First-principles data

HSE06 predicts that As₂Ga₄NP in P3m1 has a conventional cell volume (Z = 1) of 154.0 Å³.